According to r2SCAN+rVV10, Mg5Ni2ZnSb2Te4 (space group R3m) has a magnetic moment of 0.00 μB/atom.